Calculated properties

crystal, symmetry, system, functional, remark, result
rhombohedral NbTi2Zr2N5, R-3m, -, DFT-r2SCAN, -, lattice constant a 3.120 Å; lattice constant c 38.37 Å
orthorhombic AlFeCr2, Pmmm, (001) plane strained biaxially by -1.2%, DFT-PBEsol, doubtful, lattice constant a 2.859 Å; lattice constant b 3.827 Å; lattice constant c 4.135 Å; density 6.855 g/cm³; mean distance to the nearest neighbour 2.389 Å; shortest distance from Al to its first shell of neighbours 2.389 Å
trigonal PbSn2Si, P3m1, pressurized to 3 GPa, DFT-r2SCAN, -, lattice constant a 4.398 Å; lattice constant c 14.66 Å; density 6.394 g/cm³; mean distance to the nearest neighbour 2.637 Å; shortest distance from Pb to its first shell of neighbours 2.680 Å; longest distance from Pb to its first shell of neighbours 2.849 Å
orthorhombic SnVO4, Cmmm, -, DFT-HSE06, -, lattice constant a 6.456 Å; lattice constant b 6.506 Å; lattice constant c 3.089 Å; density 5.981 g/cm³; mean distance to the nearest neighbour 1.936 Å; mean distance from V to its 6 nearest neighbours 1.935 Å